DFT results

| Crystal | Space group | Method | Elastic constant C45 [GPa] | Elastic constant C46 [GPa] | Elastic constant C56 [GPa] |
|---|---|---|---|---|---|
| Ag₃Mg₄Mo₆O₂₄ | P-1 | r²SCAN | 0.3 | -2.6 | -1.8 |